| compound | symmetry | theory | result |
|---|---|---|---|
| ScTaGe4 | F222 | PBE | cell volume 413.5 Å³; number of atoms in the cell 24; volume per atom 17.23 Å³ |
| intermetallic Zr5TaZn4 | P4/mmm | r2SCAN+D3(BJ) | cell volume 185.4 Å³; number of formula units Z 1 |
| F2GaH4Lu | I4/mmm | SevenNet-l3i5 (machine-learned potential) | cell volume 231.6 Å³; number of atoms in the cell 16 |
| C18Cl16Mg7Na2 | P-3m1 | r2SCAN+rVV10 | cell volume 737.4 Å³; number of formula units Z 1 |
| Ag | Im-3m | LDA | cell volume 32.52 Å³; number of atoms in the cell 2 |
| CoRh2Se2 (cobalt rhodium selenide) | Ibam | r2SCAN | cell volume (Z = 4) 300.0 Å³ |
| intermetallic Y5Sn3 | I4/mcm | r2SCAN | cell volume (32 atoms) 902.3 Å³; volume per atom 28.20 Å³ |
| BaHfMnO6W | F-43m | PBEsol | cell volume 495.6 Å³; number of formula units Z 4 |